First-principles data

Task: estimate the r²SCAN+rVV10 result for YTe<sub>2</sub> (P4/nmm, No. 129).
Answer: 50 K vibrational entropy 23.7 J/(mol K), 100 K vibrational entropy 59.4 J/(mol K), 200 K vibrational entropy 106.2 J/(mol K), 298 K vibrational entropy 135.0 J/(mol K), 600 K vibrational entropy 186.9 J/(mol K) and 1000 K vibrational entropy 225.0 J/(mol K)

Task: estimate the r2SCAN result for antiperovskite Co<sub>3</sub>InN.
Answer: 50 K vibrational entropy 6.5 J/(mol K), 100 K vibrational entropy 33.5 J/(mol K), 200 K vibrational entropy 87.0 J/(mol K), 298 K vibrational entropy 127.5 J/(mol K), 600 K vibrational entropy 207.5 J/(mol K) and 1000 K vibrational entropy 269.5 J/(mol K)

Q: What does r2SCAN give for YCu<sub>2</sub>F<sub>6</sub> (C2/m, No. 12)?
A: The 50 K vibrational entropy is 27.0 J/(mol K), the 100 K vibrational entropy is 81.0 J/(mol K), the 200 K vibrational entropy is 180.9 J/(mol K), the 298 K vibrational entropy is 256.5 J/(mol K), the 600 K vibrational entropy is 403.2 J/(mol K) and the 1000 K vibrational entropy is 515.7 J/(mol K).

Q: What does r2SCAN give for Ho<sub>2</sub>CuGe<sub>4</sub>O<sub>12</sub> (P-1, No. 2)?
A: The 50 K vibrational entropy is 28 J/(mol K), the 100 K vibrational entropy is 103 J/(mol K), the 200 K vibrational entropy is 253 J/(mol K), the 298 K vibrational entropy is 378 J/(mol K), the 600 K vibrational entropy is 656 J/(mol K) and the 1000 K vibrational entropy is 884 J/(mol K).

Q: What does r2SCAN give for half-Heusler YAuSn?
A: The 50 K vibrational entropy is 16.8 J/(mol K), the 100 K vibrational entropy is 48.6 J/(mol K), the 200 K vibrational entropy is 93.3 J/(mol K), the 298 K vibrational entropy is 121.8 J/(mol K), the 600 K vibrational entropy is 173.1 J/(mol K) and the 1000 K vibrational entropy is 211.2 J/(mol K).

Task: estimate the r2SCAN result for ordered Ba<sub>1.5</sub>Ca<sub>0.5</sub>Si (Ibam, No. 72).
Answer: 50 K vibrational entropy 25.5 J/(mol K), 100 K vibrational entropy 57.6 J/(mol K), 200 K vibrational entropy 102.0 J/(mol K), 298 K vibrational entropy 130.2 J/(mol K), 600 K vibrational entropy 181.8 J/(mol K) and 1000 K vibrational entropy 219.6 J/(mol K)

Experiment gives TeO3 (R-3c) a standard entropy of 63.48 J/(mol K) (298 K).
Task: estimate the r²SCAN+rVV10 result for TeO<sub>3</sub> (C2/m, No. 12).
Answer: 100 K vibrational entropy 18.0 J/(mol K), 200 K vibrational entropy 43.2 J/(mol K), 298 K vibrational entropy 67.6 J/(mol K), 600 K vibrational entropy 124.0 J/(mol K) and 1000 K vibrational entropy 171.6 J/(mol K)

Q: What does r2SCAN give for BaSn2O3 (Cmcm)?
A: The 50 K vibrational entropy is 31.2 J/(mol K), the 100 K vibrational entropy is 73.8 J/(mol K), the 200 K vibrational entropy is 140.4 J/(mol K), the 298 K vibrational entropy is 189.0 J/(mol K), the 600 K vibrational entropy is 285.0 J/(mol K) and the 1000 K vibrational entropy is 359.4 J/(mol K).